{"compound": "rhombohedral In₄ZnAs₄S", "space_group": "R3m", "method": "PET-OMat-S (machine-learned potential)", "cell volume (hexagonal axes, 30 atoms) [Å³]": 839.6, "volume per atom [Å³]": 27.99}
{"compound": "BaSrZrSnO6", "space_group": "F-43m", "method": "PBE", "unit cell volume (40 atoms) [Å³]": 590.5, "volume per atom [Å³]": 14.76}
{"compound": "orthorhombic ordered Cd₀.₄Mg₀.₆S₀.₆Se₀.₄", "space_group": "Imm2", "method": "r²SCAN", "volume of the unit cell [Å³]": 500.5, "number of atoms in the cell": 20, "volume per atom [Å³]": 25.02}
{"compound": "RuB2-type osmium diboride", "method": "PET-OMat-S (machine-learned potential)", "volume of the conventional unit cell [Å³]": 55.76, "number of atoms in the cell": 6}
{"compound": "NaTlCdS2", "space_group": "C2/m", "method": "r2SCAN+SOC", "volume of the unit cell (Z = 4) [Å³]": 521.4}
{"compound": "triclinic potassium plumbite", "space_group": "P1̄", "method": "r²SCAN", "unit-cell volume (20 atoms) [Å³]": 450.0}
{"compound": "monoclinic InCoLi₂O₄", "space_group": "C2/m", "method": "HSE06", "unit cell volume (Z = 8) [Å³]": 601.6, "volume per atom [Å³]": 9.400}
{"compound": "trigonal Ni₂MgHoAs₂", "space_group": "P3̄m1", "method": "r²SCAN", "volume of the unit cell [Å³]": 95.88, "number of atoms in the cell": 6}
{"compound": "orthorhombic OsTm₂B₆", "space_group": "Pbam", "method": "r²SCAN", "cell volume [Å³]": 372.6, "number of atoms in the cell": 36}
{"compound": "orthorhombic iridium monoboride", "space_group": "Cmcm", "method": "r²SCAN", "volume of the unit cell (8 atoms) [Å³]": 82.62}
{"compound": "monoclinic AlIn₃PAs₃", "space_group": "Cm", "method": "optPBE-vdW", "conventional cell volume [Å³]": 439.7, "number of formula units Z": 2}
{"compound": "wurtzstannite copper cadmium germanium sulfide", "method": "r²SCAN", "volume of the unit cell [Å³]": 317.0, "number of atoms in the cell": 16}
{"compound": "trigonal Mo₃TiN₄", "space_group": "P3̄m1", "method": "PBE", "unit cell volume [Å³]": 79.80, "number of formula units Z": 1}
{"compound": "hexagonal Bi₂GaRh₃", "space_group": "P6̄2m", "method": "r²SCAN", "unit cell volume [Å³]": 121.0, "number of atoms in the cell": 6}
{"compound": "monoclinic ordered Cd₂Ge₀.₅Si₀.₅O₄", "space_group": "P2/m", "method": "PBEsol", "volume of the conventional unit cell (14 atoms) [Å³]": 156.5}
{"compound": "SrMgZnSb2", "space_group": "Cmc21", "method": "PET-MAD-S 1.6 (machine-learned potential)", "unit cell volume (Z = 4) [Å³]": 544.4, "volume per atom [Å³]": 27.22}
{"compound": "orthorhombic InKP₂S₆", "space_group": "Imm2", "method": "r²SCAN", "volume of the conventional unit cell [Å³]": 515.6, "number of formula units Z": 2}
{"compound": "monoclinic Bi₃Cs₃Te₂SSe₃", "space_group": "Cm", "method": "rMS-RPBEl", "unit-cell volume (Z = 2) [Å³]": 902.8}
{"compound": "monoclinic La₁₁LuY₁₂O₄₈", "space_group": "Cm", "method": "r²SCAN", "cell volume V [Å³]": 2017, "number of formula units Z": 2}
{"compound": "hexagonal Cr₅N₆", "space_group": "P6₃/mcm", "method": "r²SCAN", "conventional cell volume [Å³]": 191.8, "number of atoms in the cell": 22}
{"compound": "trigonal BiSnIn₂Au", "space_group": "P3m1", "method": "SevenNet-l3i5 (machine-learned potential)", "unit cell volume [Å³]": 141.0, "number of atoms in the cell": 5, "volume per atom [Å³]": 28.21}
{"compound": "hexagonal titanium silicon carbide", "space_group": "P6₃/mmc", "method": "RPBE", "unit cell volume (12 atoms) [Å³]": 147.7}
{"compound": "CoNiTe2", "space_group": "P-3m1", "method": "PBE", "volume of the conventional unit cell (Z = 1) [Å³]": 72.27}
{"compound": "tetragonal ZnCu₂I₄", "space_group": "I4̄2m", "method": "r²SCAN", "unit-cell volume (Z = 2) [Å³]": 439.2}